First-principles data

1. rhombohedral Br2Ni (R-3m): PBE+D3(BJ) conventional cell volume (hexagonal axes, Z = 3) 208.0 Å³
2. trigonal Ga2SSe (P-3m1): r2SCAN+rVV10 conventional cell volume 184.5 Å³, number of formula units Z 2
3. tetragonal CuO (P42/mmc): DFT (PBE) conventional cell volume 44.72 Å³, number of atoms in the cell 4
4. tetragonal FeMnRu4Ta2 (I4/mmm): GAM conventional cell volume (Z = 2) 237.7 Å³